## Cs2NaPu3O12 (R-3m)
r2SCAN+U results
energy above hull: 37 meV/atom
density: 6.15 g/cm³

## BaMnO2Br (Cmcm)
r2SCAN+U results
energy above hull: 0.0 meV/atom
density: 4.57 g/cm³

## RbCdMnCl5 (C2/c)
r2SCAN+U+rVV10 results
energy above hull: 52 meV/atom
density: 3.16 g/cm³

## MgAl10O16 (R3m)
r²SCAN results
energy above hull: 30 meV/atom
cohesive energy: 6.34 eV/atom
density: 3.64 g/cm³

## Rb3BeH5 (I4/mcm)
r²SCAN results
energy above hull: 8 meV/atom
cohesive energy: 2.31 eV/atom
density: 2.72 g/cm³

## CsAgB2Br8 (P-3)
r2SCAN+rVV10 results
energy above hull: 10 meV/atom
cohesive energy: 3.18 eV/atom
density: 4.47 g/cm³

## Fr4AuBr3 (Cmmm)
r2SCAN+rVV10 results
energy above hull: 70 meV/atom
density: 5.59 g/cm³
formation energy with spin-orbit coupling: -1.481 eV/atom

## KS2O3 (Cc)
r²SCAN results
energy above hull: 39 meV/atom
cohesive energy: 4.01 eV/atom
density: 2.28 g/cm³
measured: density = 2.296 g/cm³

## CsLi2BS3 (Pnma)
r²SCAN results
energy above hull: 0.0 meV/atom
cohesive energy: 3.95 eV/atom
density: 2.60 g/cm³

## SrTa2O3(PO4)2 (R-3m)
r²SCAN results
energy above hull: 32 meV/atom
cohesive energy: 6.40 eV/atom
density: 5.12 g/cm³
formation energy with spin-orbit coupling: -2.917 eV/atom

## Bi2OS2 (C2/m)
r2SCAN+rVV10 results
energy above hull: 56 meV/atom
cohesive energy: 3.55 eV/atom
density: 7.11 g/cm³
formation energy with spin-orbit coupling: -0.597 eV/atom

## C16H6O8Pb2 (C2/m)
r2SCAN+rVV10 results
energy above hull: 172 meV/atom
cohesive energy: 5.73 eV/atom
density: 3.54 g/cm³
formation energy with spin-orbit coupling: -0.513 eV/atom

## C22H24Cd2N10O12S2 (P-1)
r2SCAN+rVV10 results
energy above hull: 447 meV/atom
cohesive energy: 4.57 eV/atom
density: 2.00 g/cm³

## Cu4TiSe4 (I-42m)
r²SCAN results
energy above hull: 0.0 meV/atom
cohesive energy: 3.96 eV/atom
density: 5.78 g/cm³

## Yb2Zr2O5Se2 (I4/mmm)
r²SCAN results
energy above hull: 91 meV/atom
cohesive energy: 6.22 eV/atom
density: 6.72 g/cm³
formation energy with spin-orbit coupling: -3.085 eV/atom

## C12H10F13IN2S (P-1)
r2SCAN+rVV10 results
energy above hull: 242 meV/atom
cohesive energy: 4.46 eV/atom
density: 2.26 g/cm³
formation energy with spin-orbit coupling: -0.833 eV/atom

## ordered Sr0.75Ca0.25Te (Cmmm)
r2SCAN+rVV10 results
energy above hull: 8 meV/atom
cohesive energy: 4.26 eV/atom
density: 4.72 g/cm³
formation energy with spin-orbit coupling: -1.995 eV/atom

## Rb2MnCl2F2 (I4/mmm)
r2SCAN+U results
energy above hull: 17 meV/atom
density: 3.54 g/cm³

## LiInUCl6 (P-31c)
r2SCAN+U results
energy above hull: 61 meV/atom
density: 3.45 g/cm³

## LiYSiO4 (Pnma)
r²SCAN results
energy above hull: 16 meV/atom
cohesive energy: 6.36 eV/atom
density: 3.73 g/cm³

## Sn(BF4)2 (C2/m)
r2SCAN+rVV10 results
energy above hull: 0.0 meV/atom
cohesive energy: 5.02 eV/atom
density: 3.80 g/cm³
formation energy with spin-orbit coupling: -2.909 eV/atom

## MgAuO2 (P-1)
r²SCAN results
energy above hull: 84 meV/atom
cohesive energy: 4.19 eV/atom
density: 8.44 g/cm³
formation energy with spin-orbit coupling: -1.490 eV/atom

## C20H20N2O6 (P-1)
r2SCAN+rVV10 results
energy above hull: 215 meV/atom
cohesive energy: 5.00 eV/atom
density: 1.55 g/cm³

## CsUMoO6 (Imma)
r2SCAN+U results
energy above hull: 77 meV/atom
density: 6.04 g/cm³